## O5 Si1 Sr1 Ti1 [C2/c], electron transport
r2SCAN + SOC results
Seebeck coefficient at 300 K (doping 1e+18 per cm³): -724 μV/K
Seebeck coefficient at 300 K (doping 1e+19 per cm³): -526 μV/K
Seebeck coefficient at 300 K (doping 1e+20 per cm³): -328 μV/K
Seebeck coefficient at 300 K (doping 1e+21 per cm³): -134 μV/K

## C<sub>4</sub>H<sub>8</sub>BF<sub>4</sub>LiO [P2<sub>1</sub>/c]
HSE06 results
calculated layer band gap: 7.02 eV

## Mn6Sn2CN [P4/mmm]
r2SCAN results
permittivity at 633 nm (ε1): -0.70
permittivity at 633 nm (ε2): 17

## Mg1 O4 Zn3 [Cm], (10-1)-oriented surface, Zn<sub>2</sub>O<sub>2</sub>-terminated, with MgZnO<sub>2</sub> beneath, from the bulk band edges
r2SCAN results
surface electron affinity: 4.56 eV

## Cr1 Ru1 Ti1 Zr1 [P4mm]
rev-vdW-DF2 results
magnetic moment: 0.37 μB/atom

## Ag3 Y2 Zn1 [Pmm2]
r2SCAN results
states at the Fermi level per eV per atom of its element (Y 4d): 1.15
states at the Fermi level per eV per atom of its element (Ag 4d): 0.043
states at the Fermi level per eV per atom of its element (Zn 3d): 0.008

## Ga3 In2 Sb5 [R3m]
r2SCAN results
lowest optical phonon at the zone centre (negative if imaginary): 28.82 cm⁻¹
mean lattice thermal conductivity at 300 K: 11.45 W/(m K)
lattice thermal conductivity across the c axis at 300 K: 12.67 W/(m K)
mean lattice thermal conductivity at 300 K with a single isotope of each element: 11.58 W/(m K)

## Co1 Ni1 O2 [R-3m], +2.4% (0001) biaxial strain
HSE06 results
lowest optical phonon at the zone centre (negative if imaginary): 202.0 cm⁻¹